DFT results

- Mg4In2Ga3 (C2/m): r²SCAN real part ε_1 of the complex permittivity for 633 nm light -35, imaginary part of the dielectric constant at a wavelength of 633 nm 23
- CaMg14Zr (P4/mmm): r²SCAN real part ε_1 of the complex permittivity for 633 nm light -20, imaginary part of the dielectric constant at a wavelength of 633 nm 20
- BaLaCu2Ge2 (P-3m1): r²SCAN real part ε_1 of the complex permittivity for 633 nm light -2.7, imaginary part of the dielectric constant at a wavelength of 633 nm 8.3
- Mo2RuB2 (Pnnm): r²SCAN real part ε_1 of the complex permittivity for 633 nm light -4.3, imaginary part of the dielectric constant at a wavelength of 633 nm 34
- Y4Ag3Au (P4/mmm): r²SCAN real part ε_1 of the complex permittivity for 633 nm light -3.9, imaginary part of the dielectric constant at a wavelength of 633 nm 5.9
- MnFeRuGe (F-43m): r²SCAN real part ε_1 of the complex permittivity for 633 nm light 5.9, imaginary part of the dielectric constant at a wavelength of 633 nm 20
- CaMg3Pd (Cmmm): r²SCAN real part ε_1 of the complex permittivity for 633 nm light -14, imaginary part of the dielectric constant at a wavelength of 633 nm 9.3
- BaCaPd (Pmma): r²SCAN+rVV10 real part ε_1 of the complex permittivity for 633 nm light -3.5, imaginary part of the dielectric constant at a wavelength of 633 nm 9.8
- AgZn4Al2 (R-3m): r²SCAN real part ε_1 of the complex permittivity for 633 nm light -46, imaginary part of the dielectric constant at a wavelength of 633 nm 21
- Ca2CuZn7 (P-4m2): r²SCAN real part ε_1 of the complex permittivity for 633 nm light -21, imaginary part of the dielectric constant at a wavelength of 633 nm 9.2
- Ca2ZnBi2 (Ibam): r²SCAN+rVV10 real part ε_1 of the complex permittivity for 633 nm light 19, imaginary part of the dielectric constant at a wavelength of 633 nm 13
- Ir2HfSn (P63/mmc): r²SCAN real part ε_1 of the complex permittivity for 633 nm light 9.2, imaginary part of the dielectric constant at a wavelength of 633 nm 17
- BaAg8Zn4 (I4/mmm): r²SCAN real part ε_1 of the complex permittivity for 633 nm light -18, imaginary part of the dielectric constant at a wavelength of 633 nm 12
- Th2Au3Zn (Imm2): r²SCAN real part ε_1 of the complex permittivity for 633 nm light -8.4, imaginary part of the dielectric constant at a wavelength of 633 nm 22
- Mg5Sb4 (Cmce): r²SCAN real part ε_1 of the complex permittivity for 633 nm light 14, imaginary part of the dielectric constant at a wavelength of 633 nm 19
- PdGe2 (Cmce): r²SCAN real part ε_1 of the complex permittivity for 633 nm light 0.33, imaginary part of the dielectric constant at a wavelength of 633 nm 30
- Sc2Ir3Al (Cmmm): r²SCAN real part ε_1 of the complex permittivity for 633 nm light -2.4, imaginary part of the dielectric constant at a wavelength of 633 nm 17
- La3YSb2 (Immm): r²SCAN+rVV10 real part ε_1 of the complex permittivity for 633 nm light 2.7, imaginary part of the dielectric constant at a wavelength of 633 nm 11
- Y4AlSi4 (C2/m): r²SCAN real part ε_1 of the complex permittivity for 633 nm light 7.2, imaginary part of the dielectric constant at a wavelength of 633 nm 18
- Ca2ScAu2 (P4/mbm): r²SCAN real part ε_1 of the complex permittivity for 633 nm light -9.3, imaginary part of the dielectric constant at a wavelength of 633 nm 15
- Li2MgSbS4 (Imma): r²SCAN real part ε_1 of the complex permittivity for 633 nm light 7.0, imaginary part of the dielectric constant at a wavelength of 633 nm 1.5
- V4GeSiN2 (P-6m2): r²SCAN real part ε_1 of the complex permittivity for 633 nm light -5.7, imaginary part of the dielectric constant at a wavelength of 633 nm 16
- Ca2Ag3Sn2 (C2/m): r²SCAN real part ε_1 of the complex permittivity for 633 nm light -4.0, imaginary part of the dielectric constant at a wavelength of 633 nm 18
- La2PdPt3P4 (P-4m2): r²SCAN real part ε_1 of the complex permittivity for 633 nm light 3.1, imaginary part of the dielectric constant at a wavelength of 633 nm 15